crystal & space group & method & result \\
\hline
InPt$_4$La & Cmmm, #65 & r2SCAN & cell volume V (12 atoms) 235.2 Å³ \\
NiNa$_2$CsO$_3$ & Pmmn, #59 & r2SCAN & cell volume V (Z = 2) 237.3 Å³ \\
Ba3SrTh4O12 & R3c & r2SCAN & cell volume V (hexagonal axes) 2178 Å³; number of formula units Z 6 \\
zircon-type YAsO$_4$ & - & PBEsol & cell volume V (Z = 4) 312.5 Å³ \\
Sc$_2$LiNaTe$_4$ & I-4, #82 & PET-OMat-S (machine-learned potential) & cell volume V 591.6 Å³; number of formula units Z 2; volume per atom 36.97 Å³ \\
SrCaSn2O6 & Pmmn & HSE06 & cell volume V (20 atoms) 253.6 Å³ \\
PdCo$_2$Nb$_3$Si$_3$ & P3m1, #156 & r2SCAN & cell volume V 142.7 Å³; number of formula units Z 1 \\
SnSi$_3$ & R3m, #160 & PET-OMat-S (machine-learned potential) & cell volume V (hexagonal axes, 24 atoms) 574.5 Å³; volume per atom 23.94 Å³ \\
Ga2Al5As4Bi3 & R3m & r2SCAN+SOC & cell volume V (hexagonal axes, 42 atoms) 1117 Å³; volume per atom 26.60 Å³ \\
La$_3$Na$_3$S$_3$Te$_2$Se & Cm, #8 & HISS & cell volume V 695.7 Å³; number of atoms in the cell 24 \\
RbBe2PuF8 & R32 & r2SCAN & cell volume V (hexagonal axes) 542.2 Å³; number of formula units Z 3; volume per atom 15.06 Å³ \\
Mo$_2$NbW & Fm-3m, #225 & PBE & cell volume V (Z = 4) 261.5 Å³ \\
Ti & Fm-3m, #225 & PBEsol & cell volume V (4 atoms) 66.34 Å³; volume per atom 16.58 Å³ \\
SrY2Sc2HfO6(O2)3 & Cm & r2SCAN & cell volume V (36 atoms) 443.5 Å³ \\
Ti$_7$S$_{12}$ & P-1, #2 & r2SCAN & cell volume V 705.3 Å³; number of atoms in the cell 38; volume per atom 18.56 Å³ \\
CdSc$_2$Mg & Fm-3m, #225 & SevenNet-l3i5 (machine-learned potential) & cell volume V 360.9 Å³; number of formula units Z 4 \\